Formula; Space group; Method; Result
Ti4AuAg; P4/mmm; DFT (r2SCAN); "volume of the unit cell (6 atoms) 102.2 Å³; volume per atom 17.04 Å³"
CaNb2In4; I4/mmm; OFR2; "unit-cell volume (Z = 2) 305.5 Å³; volume per atom 21.82 Å³"
Hf-Sc-Ru-Ga compound Hf3Sc3Ru4Ga2; I4/mmm; TM; cell volume (24 atoms) 407.2 Å³
Ba3EuTe4 (barium europium telluride); Pm-3m; DFT (PBE); unit cell volume (8 atoms) 337.4 Å³